Al1 Cr1 Mg1 O4 (Imma); r2SCAN+U; distance to the convex hull 2 meV atom⁻¹; crystal density 4.00 g/cm³
Cu1 Eu1 P1(10-12) slab (P63/mmc), CuP termination above 2 Eu; r²SCAN; average surface stress (f_xx + f_yy)/2 (positive in tension) 0.2 N/m
Ni4GeSi3 (P21/m); revTPSS; net spin moment 0.0 Bohr magnetons per atom
Ba1 In2 Sr1 Zn2 (P-3m1); r²SCAN; wavenumber of the lowest-lying optical phonon at the Brillouin zone centre (negative if imaginary) 59.02 cm-1
Se2 Sn1 (Fd-3m), hole-type charge carriers; r2SCAN + spin-orbit coupling (remark: The undoped crystal's own electrons and holes change the coefficient by 10 μV/K or more up to 10¹⁹ per cm³ at 600 K and up to 10²⁰ at 900 K, and the second set's often at heavier doping and lower temperature too. Those values, of which some even have their sign reversed, hang on the gap, and on giving electrons and holes the same relaxation time. r2SCAN usually makes a gap too narrow. HSE06 gives these bands a gap of 0.92 eV); Seebeck coefficient at 600 K and a carrier concentration of 1e+18 cm⁻³ 94 uV/K; Seebeck coefficient at 600 K and a carrier concentration of 1e+19 cm⁻³ 554 uV/K; Seebeck coefficient at 600 K and a carrier concentration of 1e+20 cm⁻³ 383 uV/K; Seebeck coefficient at 600 K and a carrier concentration of 1e+21 cm⁻³ 188 uV/K
Sc1 Zn2 (Imma); r²SCAN (remark: metallic, and in good metals electrons carry most of the heat); bulk-to-shear modulus ratio 1.59; longitudinal acoustic velocity 5.30 km s⁻¹; transverse elastic wave velocity v_t 3.10 km s⁻¹; mean sound velocity v_m 3.44 km s⁻¹; Debye temp. 398 K; minimum lattice thermal conductivity 0.96 W/m·K
Y3Rh2Sn3 (P-62m); r²SCAN; reflectance (λ = 450 nm) 46 %; reflectance (λ = 550 nm) 53 %; reflectance (λ = 633 nm) 56 %; reflectance (λ = 650 nm) 56 %
Mg1 Mn3 Ni1 O8 (R-3m), absolute temperature 600 K; r2SCAN+U; phonon thermal conductivity (κ_ph) 8.3 W/m·K; monoisotopic lattice thermal conductivity 8.4 W/m·K; κ_L at 100 nm grain size 6.1 W/m·K; lattice thermal diffusivity α_L 2.4 mm²/s; constant-volume heat capacity 3.51 MJ/(m³ K); mode-heat-capacity-weighted average anharmonic linewidth as a percentage of frequency 2.1
C1 Mg1 Sc3 (Pm-3m); r²SCAN (remark: without LO-TO splitting); highest optical phonon frequency at Γ 376 cm-1
Be1 Cu2 S4 Si1 (I-42m), under biaxial strain of +1% in the (100) plane; r²SCAN; c 10.70 Å; crystal density 3.626 g/cm³; mean distance to the closest neighbouring atom 2.187 Å; distance from silicon to the closest atom in its first coordination shell 2.162 Å; distance from silicon to the furthest atom in its first coordination sphere 2.162 Å; strain component in the direction normal to (100) -1.120 %
Ca1 Cu3 F12 Li4 (Im-3); r2SCAN+U; on-site magnetic moment m_Cu 0.79 μ_B; on-site magnetic moment m_F 0.05 μ_B
Rb2 Sc1 Te4 Y1 (P2/m); r2SCAN+rVV10; Sc–Te nearest-neighbor distance 2.98 Å; Y–Te nearest-neighbor distance 3.08 Å; Rb–Te nearest-neighbor distance 3.56 Å
Ag4 Sr1 Y3 (P4/mmm); r²SCAN; elastic stiffness C11 95.5 GPa; elastic stiffness C12 37.6 GPa; elastic stiffness C13 45.5 GPa; elastic stiffness C33 86.8 GPa; elastic stiffness C44 26.2 GPa; elastic stiffness C66 22.0 GPa
F8 Sr1 Y2 (C2/m); optB86b-vdW (remark: doubtful: it includes the strain energy of another functional's geometry); ΔE_f -4.3 eV/atom
ZB InP, P_{In}–N_{P} center; HSE06; total magnetic moment in charge state +2 0 μ_B; total magnetic moment in charge state 0 0 μ_B
hexagonal GaN, Si_{Ga}–Mg_{Ga} center; HSE06; total magnetic moment in charge state 0 0 μ_B
Cl3 H4 N1 Pb1 (Pnma); HSE06; computed electronic band gap 4.0 eV
ordered Zr0.25Ti0.75 (Cmcm); r²SCAN; n(Zr 4d) per atom summed over filled states 3.3; centroid of the occupied Zr 4d PDOS (E_F = 0) -1.74 eV; n(Ti 3d) per atom summed over filled states 2.9; centroid of the occupied Ti 3d PDOS (E_F = 0) -1.34 eV
rutile GeO2 (P42/mnm); HSE06; n-type DOS effective mass m_d* at the HSE06 level 0.28 m_0; HSE06 Fermi surface complexity factor for electrons 1; m_e* (HSE06, lightest direction) 0.24 m_0; largest principal electron effective mass (HSE06) 0.31 m_0; assured N_v*K* for electrons (HSE06) 1; assured DOS mass m_d* for electrons from HSE06 0.28 m_0
As1 Cu1 Ga2 S2 (I-4m2), Mg_{Ga} center, in the growth regime where the defect forms most readily; r2SCAN with HSE06 band edges; formation energy (charge 0, Fermi level at VBM) 1.30 eV; formation energy (charge -1, Fermi level at VBM) 1.38 eV
Co1 Mn1 N2 Sr1 (Cc); r²SCAN; maximum magnetic moment on an individual atom 2.55 μ_B; magnetic polarization J 0.00 T
Au1 I4 Li3 (Pmn21); r2SCAN+rVV10; distance to the convex hull 66 meV atom⁻¹; atomization energy per atom 2.78 eV/atom; crystal density 4.70 g/cm³; ΔE_f with SOC -0.948 eV/atom
In1 Sb1 Si1 Sn1 (Pc); r2SCAN+rVV10; ΔE_f -0.1 eV/atom
Ag2 Au4 Cd3 (C2/m), under biaxial strain of -1.6% in the (010) plane; HSE12s (remark: doubtful: the k-mesh, or the interpolation on it, may be too coarse); strain energy per atom 5.186 meV atom⁻¹; average in-plane normal stress (+ tensile, − compressive) -2.974 GPa
NdEuMn4Ge4 (P4/mmm); r²SCAN (remark: 4f moments left out; the magnetic order is undecided); maximum magnetic moment on an individual atom 6.77 μ_B; magnetic polarization J 0.41 T; abs(P(E_F)) 25.3 %; FM stabilisation energy against the most favourable competing order -90 meV per magnetic atom
poitevinite (CuSO4·H2O); r²SCAN; dω/dP of the highest-frequency phonon 17.5 cm-1/GPa; Grüneisen constant of the highest-frequency vibration 0.22; B 42 GPa
Co1 Pd2 Pt1 Te6 (R-3), external pressure of 0.5 GPa; r²SCAN; volume change -0.693 %
Ca1 Cs1 P1 (P4/nmm), under biaxial strain of -1% in the (001) plane; r²SCAN; computed smallest valence-to-conduction band gap at the same k-point 2.106 eV
H2 Pu2 Se1 Te1 (P-3m1); HSE06; computed electronic band gap 0.9 eV
Ga2 Sc1 Th1 Zn2 (P-3m1); r²SCAN; unsigned quadrupole coupling constant (QCC) of Sc 9.36 MHz; frequency of the uppermost Sc NQR line 2.00 MHz; zinc electric field gradient (V_zz) 4.59 ×10²¹ V/m²; quadrupole asymmetry parameter for zinc 0.00; unsigned quadrupole coupling constant (QCC) of Zn 13.6 MHz; frequency of the uppermost Zn NQR line 4.07 MHz
Co2 Ge2 Y1 (I4/mmm); AM05; N(E) within ~0.2 eV of E_F 0.695 states/eV per atom
Ni5SnSi (P4/mmm); r²SCAN; PDOS(E_F) of nickel 3d orbitals per eV per atom of Ni 0.17; PDOS(E_F) of tin 5s orbitals per eV per atom of Sn 0.038; PDOS(E_F) of tin 5p orbitals per eV per atom of Sn 0.15; PDOS(E_F) of silicon 3p orbitals per eV per atom of Si 0.096